tetragonal ordered Mg<sub>0.5</sub>Zn<sub>0.5</sub>S in P-4m2 (under biaxial strain of +0.75% in the (001) plane) was studied in GGA-PBEsol, where its cell length a equals 3.911 Å, its cell length c equals 5.479 Å, its density equals 3.048 g cm⁻³, its average nearest-neighbor distance equals 2.366 Å, its minimum first-shell distance around Zn equals 2.344 Å and its longest Zn–X distance (X = first-shell neighbor) equals 2.344 Å. Within r2SCAN+rVV10, rhombohedral Ce1 La3 Na4 Se8 in R-3m is found to have a m*<sub>DOS</sub> (electrons) of 3.2 m0, a 300 K effective density of conduction-band states N<sub>C</sub> of 1.4e+20 per cm³, a CB1–CB2 separation within the CBM spin channel of 0.00 eV, a ΔE from CBM to opposite-spin CBM of 0.05 eV, a valence-band density-of-states effective mass of 18 m0 and a 300 K effective density of valence-band states N<sub>V</sub> of 2e+21 per cm³. Holes in monoclinic Bi6 Hf1 O16 P2 in C2 was studied in r2SCAN with spin–orbit coupling, where its S at carrier concentration 1e+18 cm⁻³ and T = 900 K equals 810 μV/K, its S at carrier concentration 1e+19 cm⁻³ and T = 900 K equals 612 μV/K, its S at carrier concentration 1e+20 cm⁻³ and T = 900 K equals 414 μV/K and its S at carrier concentration 1e+21 cm⁻³ and T = 900 K equals 216 μV/K. orthorhombic Cs2 Cu1 Mn1 Se4 in Fddd was studied in r2SCAN+rVV10, where its magnetisation μ<sub>0M</sub> equals 0.094 T and its spin polarization at E<sub>F</sub> equals 100 %.